Simulation summary

compound	space group	case	functional	remark	result
HgZn2Se3	Cc, monoclinic	selenium self-interstitial	HSE06	-	(2+/+) defect level above the top of the valence band 0.08 eV; (2+/+) defect level below the bottom of the conduction band 1.35 eV; (+/0) defect level above the top of the valence band 0.36 eV; (+/0) defect level below the bottom of the conduction band 1.07 eV
GeSi7	P-43m, cubic	-	HSE06	-	electronic part of the relative permittivity (εel) 11.5; n 3.39; optical birefringence 0.000; electronic zero-frequency reflectivity R(0) 0.296; αe 30.4 Å³ per formula unit
BaSr3Sb2O	I4mm, tetragonal	-	r²SCAN + spin-orbit coupling	The undoped crystal's own electrons and holes change the coefficient by 10 μV/K or more up to 10¹⁸ per cm³ at 900 K, and the second set's often at heavier doping and lower temperature too. Those values hang on the gap, and on giving electrons and holes the same relaxation time. r2SCAN usually makes a gap too narrow. HSE06 gives these bands a gap of 1.13 eV	electrical conductivity per relaxation time σ/τ of the undoped material at 600 K 0.00045 ×10¹⁸ per Ω m s; electrical conductivity per relaxation time σ/τ of the undoped material at 900 K 0.016 ×10¹⁸ per Ω m s
LiEuAs2O7	P1, triclinic	-	r2SCAN	-	effective density of states in the valence band at 300 K 2.5e+20 per cm³; E(VB) − E(VB−1) in the spin channel of the valence-band maximum 0.09 eV; energy separation between the spin-up and spin-down valence-band maxima 0.62 eV